When hexagonal NbIrSn (P-62m) is calculated with r2SCAN, the net magnetic moment is 0.00 μB per formula unit.
We ran r2SCAN on orthorhombic LuIrB4 (Pbam) and found that its net magnetic moment is 0.00 μB per formula unit.
When orthorhombic BaNd2CuO5 (Pnma) is calculated with r²SCAN+U (remark: 4f moments left out), the net magnetic moment is 0.00 μB per formula unit.
When SmCu4Be (P-6m2) is calculated with r2SCAN (remark: 4f moments left out), the net magnetic moment is 0.00 μB per formula unit.
We ran r²SCAN+rVV10 on cubic NiI (nickel(I) iodide) (F-43m) and found that its net magnetic moment is 0.9 μB per formula unit.
We ran PBE on cubic BaUN3 (Pm-3m) and found that its net magnetic moment is 0.00 μB per formula unit.
When orthorhombic KTiZr2O6 (Amm2) is calculated with r2SCAN (remark: another spin order may be lower), the net magnetic moment is 0.98 μB per formula unit.
We ran r2SCAN on triclinic InAlSi2S6 (P1) and found that its net magnetic moment is 0.00 μB per formula unit.
We ran r2SCAN on tetragonal ScMoGe (I4/mmm) and found that its net magnetic moment is 0.00 μB per formula unit.
We ran r2SCAN on tetragonal Mo5GeB2 (I4/mcm) and found that its net magnetic moment is 0.00 μB per formula unit.
We ran r2SCAN on monoclinic GeSe (germanium(II) selenide) (C2/m) and found that its net magnetic moment is 0.00 μB per formula unit.
When Hf5NiSn3 (P63/mcm) is calculated with r2SCAN, the net magnetic moment is 0.00 μB per formula unit.